DFT results

r²SCAN + spin-orbit coupling gives rubidium tetraborate (P-1) a VB spin splitting of 0.00 meV, a valence-band spin-splitting constant of 0.00 eV Å, a conduction band spin-splitting energy of 0.00 meV and a CB spin-splitting coefficient α of 0.00 eV Å.
r2SCAN predicts that Ca6Mg3Al (P2_1/m) has a rigidity modulus of 11.8 GPa, an E of 30.4 GPa, a lateral contraction ratio ν of 0.29, a theoretical density of 1.76 g/cc, a bulk modulus under hydrostatic loading of 23.9 GPa and a universal anisotropic index of 2.2.
MACE-MPA-0 (machine-learned potential) gives Zr3Ti3Ga2 (P-6m2) a Voigt–Reuss–Hill shear modulus of 25.08 GPa, a VRH-averaged elastic modulus E of 70.33 GPa, a single-crystal elastic constant C11 of 148.1 GPa, a single-crystal elastic constant C12 of 136.7 GPa, a single-crystal elastic constant C13 of 77.86 GPa and a single-crystal elastic constant C33 of 195.6 GPa.
r2SCAN gives YZnGe (P-6m2) a Zn–Ge nearest-neighbor distance of 2.39 Å and an Y–Zn nearest-neighbor distance of 3.15 Å.